Calculated properties

## Co4La3Si2B2Br (space group I-4m2)
DFT-PBEsol results
cell volume (24 atoms): 419.8 Å³
volume per atom: 17.49 Å³

## InBr3 (space group C2/m)
HSEsol results
unit cell volume (Z = 4): 525.1 Å³

## Ga2AsBi (space group P-4m2)
RPBE results
unit cell volume: 117.5 Å³
number of atoms in the cell: 4

## VTa7 (space group R-3m)
DFT-PBEsol results
unit cell volume (hexagonal axes): 411.0 Å³
number of atoms in the cell: 24